La2Pt4GaSi3 [P-4m2] | r2SCAN | volume of the conventional unit cell (10 atoms): 185.7 Å³ | volume per atom: 18.57 Å³
Li₂InAlSe₂S₂ [C2] | r2SCAN | cell volume: 366.8 Å³ | number of atoms in the cell: 16
Sr2ZrTe4 [Pbam] | r2SCAN+rVV10 | unit cell volume (Z = 2): 488.2 Å³
VCo₂Pt [P4/mmm] | r2SCAN | volume of the unit cell: 49.68 Å³ | number of formula units Z: 1
Au₂CuGe [P4/mmm] | r2SCAN | volume of the unit cell (Z = 1): 64.96 Å³
TaPd6In [P4/mmm] | r2SCAN | volume of the unit cell (Z = 1): 124.5 Å³
TiRuSi [Pnma] | r2SCAN | unit-cell volume: 173.1 Å³ | number of atoms in the cell: 12 | volume per atom: 14.42 Å³
MgCrV(PO₄)₂F₂ [P1] | r2SCAN+U | unit cell volume: 173.7 Å³ | number of atoms in the cell: 15
Re₂STe₃ [P3̄m1] | rVV10 | cell volume: 294.2 Å³ | number of atoms in the cell: 12
Sr₅Ir₆O₁₈ [Im3̄] | r2SCAN | conventional cell volume: 803.3 Å³ | number of formula units Z: 2 | volume per atom: 13.85 Å³
NaCoOTe [R3m] | SevenNet-l3i5 (machine-learned potential) | cell volume (hexagonal axes): 205.4 Å³ | number of atoms in the cell: 12 | volume per atom: 17.12 Å³
GeSi2O6 [C2] | r2SCAN | cell volume (Z = 2): 232.4 Å³
NaBiSe₂ [P4₁2₁2] | r2SCAN | cell volume V: 437.0 Å³ | number of atoms in the cell: 16
InSb [Pmmn] | revPBE+D3(BJ) | cell volume (Z = 2): 109.3 Å³
KSc₆Hf₂N₉ [P3̄m1] | r2SCAN | cell volume (18 atoms): 219.2 Å³
YAlGa₂N₄ [R3̄m] | PET-MAD-S 1.6 (machine-learned potential) | cell volume V (hexagonal axes): 248.6 Å³ | number of atoms in the cell: 24